Computed values

* Cr2CoPt9 in #123: r2SCAN largest on-site spin moment (sphere-integrated) 3.23 Bohr magnetons
* NbMnGe in #189: r2SCAN largest on-site spin moment (sphere-integrated) 3.28 Bohr magnetons
* Sr3Cu2O4F2 in #139: r²SCAN+U largest on-site spin moment (sphere-integrated) 0.56 Bohr magnetons
* YCu3(OH)6Cl3 in #164: r²SCAN+U largest on-site spin moment (sphere-integrated) 0.73 Bohr magnetons